| compound | space group | system | theory | remark | result | experiment |
|---|---|---|---|---|---|---|
| Ga2CuLiS4 | I-4 | - | r2SCAN meta-GGA | - | volumetric mass density 3.67 g/cm3; ΔE vs. competing phases 4 meV/atom; cohesive energy 3.82 eV/atom | - |
| Nb13Ta6Bi4O13 | P4mm | - | r2SCAN meta-GGA | - | volumetric mass density 9.98 g/cm3; cohesive energy 6.45 eV/atom; density of states at the Fermi energy 0.38 per eV per atom | - |
| Ag2CuGaO4 | P2/m | - | r2SCAN+U | - | volumetric mass density 7.24 g/cm3; ΔE vs. competing phases 10 meV/atom | - |
| Nd3IO7 | Cmc2_1 | no spin | r2SCAN meta-GGA | - | volumetric mass density 6.61 g/cm3 | - |
| Co9Sc2La | R-3m | - | r2SCAN meta-GGA | - | volumetric mass density 7.47 g/cm3 | - |
| calcium telluride (CaTe) | Pm-3m | - | HSE06 hybrid DFT | - | volumetric mass density 4.638 g/cm3; average nearest-neighbour interatomic distance 3.391 Å; unit-cell edge length a 3.916 Å; mean distance between the calcium site and the 8 closest atoms 3.391 Å | CaTe (B1, Fm-3m): density = 4.33 g/cm³ |
| PdAu2In6 | C2/c | - | r2SCAN meta-GGA | - | volumetric mass density 9.537 g/cm3; average nearest-neighbour interatomic distance 2.782 Å; unit-cell edge length a 7.980 Å; b 13.79 Å; lattice constant c 7.988 Å; conventional-cell β 109.5 deg | - |
| Nb2TaO6 | P4_2/mnm | - | r2SCAN meta-GGA | - | volumetric mass density 7.19 g/cm3; ΔE vs. competing phases 37 meV/atom; cohesive energy 7.02 eV/atom; density of states at the Fermi energy 0.24 per eV per atom | - |
| SrBaO2 | R-3m | - | r2SCAN meta-GGA | - | volumetric mass density 5.51 g/cm3; ΔE vs. competing phases 29 meV/atom | - |
| amorphous SiCaOxNy (Si:Ca = 56:44, O:N = 82:18) | - | - | r2SCAN+rVV10 | a learned potential made the glass | specific mass 2.85 g/cm3 | - |
| Al3Co4Fe | P4/mmm | - | r2SCAN meta-GGA | - | volumetric mass density 6.79 g/cm3; ΔE vs. competing phases 21 meV/atom; cohesive energy 4.74 eV/atom; density of states at the Fermi energy 0.23 per eV per atom | - |
| WSc2N4 | Imma | - | r2SCAN meta-GGA | - | volumetric mass density 6.31 g/cm3; cohesive energy 6.46 eV/atom | - |
| Y4ZnTe3 | Pm-3m | - | r2SCAN+rVV10 | - | volumetric mass density 5.92 g/cm3; ΔE vs. competing phases 85 meV/atom; cohesive energy 4.55 eV/atom; density of states at the Fermi energy 0.49 per eV per atom | - |
| Ga2Pd2Mg7 | C2/m | - | r2SCAN meta-GGA | - | volumetric mass density 4.31 g/cm3; ΔE vs. competing phases 4 meV/atom; cohesive energy 2.74 eV/atom; density of states at the Fermi energy 0.29 per eV per atom | - |
| LiNiSb | F-43m | - | HSEsol | - | volumetric mass density 6.43 g/cm3; ΔE vs. competing phases 132 meV/atom | - |
| NbAuMnS4 | P3m1 | - | HSE06+D3 | - | volumetric mass density 6.29 g/cm3 | - |